Simulation summary

Compound; Space group; Functional; Remark; Formation energy [eV atom⁻¹]
Th4Si3; I-43d, No. 220; r²SCAN; -; -0.65
Rh2CuAl; Pmm2; GGA-PBEsol; -; -0.40
MoSiC2; R3m; WC; doubtful: it includes the strain energy of another functional's geometry; 0.27
RbK2Cu3P2; R-3m, No. 166; r²SCAN; -; -0.42